First-principles data

tetragonal Ga₂Rh₂Sr (P4/nmm, #129)
functional: PBEsol
volume of the unit cell: 186.2 Å³
number of formula units Z: 2
volume per atom: 18.62 Å³

TiMoN2 (P-3m1)
functional: PBEsol
cell volume: 38.56 Å³
number of formula units Z: 1

rhombohedral W₃Zr₂N₅ (R3̄m, #166)
functional: PBE
unit-cell volume (hexagonal axes, 30 atoms): 330.7 Å³
volume per atom: 11.02 Å³

trigonal AlBaAsPO₈ (P3m1, #156)
functional: HISS+SOC
cell volume: 168.5 Å³
number of atoms in the cell: 12
volume per atom: 14.04 Å³

rhombohedral MgSe₂ (R3̄m, #166)
functional: PBEsol
cell volume V (hexagonal axes, 9 atoms): 220.6 Å³

tetragonal MgKRbGeO₄ (I4̄, #82)
functional: LDA
unit cell volume: 244.4 Å³
number of formula units Z: 2

orthorhombic HfZrGe₂ (Immm, #71)
functional: PET-OMat-S (machine-learned potential)
cell volume: 153.3 Å³
number of formula units Z: 2
volume per atom: 19.16 Å³

orthorhombic Be (Pnma, #62)
functional: r2SCAN
volume of the conventional unit cell (20 atoms): 160.0 Å³

cubic Ru₂ZrMg (Fm3̄m, #225)
functional: r2SCAN
cell volume V: 256.0 Å³
number of formula units Z: 4

tetragonal Ca₄GeS₅ (I4, #79)
functional: r2SCAN
volume of the conventional unit cell (Z = 2): 456.6 Å³

PdNiSi (F-43m)
functional: r2SCAN
volume of the conventional unit cell: 172.1 Å³
number of formula units Z: 4

NbRu (P4/mmm)
functional: PBE
volume of the unit cell (2 atoms): 32.25 Å³

trigonal ZnBeO₂ (P3m1, #156)
functional: LDA
volume of the unit cell: 35.81 Å³
number of atoms in the cell: 4

HfWTi2Si4 (Pm)
functional: LDA
unit cell volume (Z = 1): 116.8 Å³
volume per atom: 14.60 Å³

trigonal AlInLaGe₂ (P3m1, #156)
functional: PET-OMat-S (machine-learned potential)
unit cell volume (Z = 1): 124.6 Å³

W2Si3Ge (Amm2)
functional: r2SCAN
volume of the unit cell (12 atoms): 166.0 Å³
volume per atom: 13.83 Å³

rhombohedral TcV₈ (R3̄, #148)
functional: r2SCAN
unit cell volume (hexagonal axes): 360.7 Å³
number of atoms in the cell: 27
volume per atom: 13.36 Å³

LaPdSn (P63/mmc)
functional: HSE06
unit cell volume (6 atoms): 149.8 Å³

monoclinic Al₂Ag₂TeSe₃ (C2, #5)
functional: HSE06
unit cell volume: 418.9 Å³
number of formula units Z: 2

Al
functional: r2SCAN
cell volume V: 63.84 Å³
number of atoms in the cell: 4

rock-salt InAs (Fm-3m)
functional: LDA
unit cell volume: 175.0 Å³
number of formula units Z: 4

orthorhombic TiPbO₃ (Imma, #74)
functional: LDA+U
unit cell volume (20 atoms): 261.0 Å³

rhombohedral In₂Sc₃Y₂N₇ (R3m, #160)
functional: r2SCAN+D3(BJ)
unit cell volume (hexagonal axes, Z = 3): 525.4 Å³

rhombohedral GaP (R3̄m, #166)
functional: GFN1-xTB (tight binding)
conventional cell volume (hexagonal axes): 282.6 Å³
number of atoms in the cell: 12

tetragonal Sn₂CaAs (P4/mmm, #123)
functional: MACE-MPA-0 (machine-learned potential)
unit-cell volume (Z = 1): 101.7 Å³

NaGe3P3 (Pmc21)
functional: OFR2
volume of the conventional unit cell: 310.7 Å³
number of atoms in the cell: 14

orthorhombic W₄TaN₅ (Amm2, #38)
functional: PBEsol
unit cell volume (Z = 2): 203.3 Å³
volume per atom: 10.16 Å³

monoclinic PtPdSi₂ (P2₁/m, #11)
functional: LDA
volume of the unit cell: 116.2 Å³
number of formula units Z: 2
volume per atom: 14.52 Å³

orthorhombic CuCo₂Mn₂Zr (Imm2, #44)
functional: PBEsol
remark: not the ground state
volume of the conventional unit cell: 148.7 Å³
number of atoms in the cell: 12
volume per atom: 12.39 Å³

SrCd2Sb2 (P-3m1)
functional: PET-MAD-S 1.6 (machine-learned potential)
cell volume V: 153.3 Å³
number of atoms in the cell: 5

tetragonal RbSH (I4/m, #87)
functional: r2SCAN+rVV10
volume of the conventional unit cell (24 atoms): 529.4 Å³
volume per atom: 22.06 Å³

KI (Fm-3m)
functional: PBE
unit cell volume: 371.3 Å³
number of atoms in the cell: 8
volume per atom: 46.41 Å³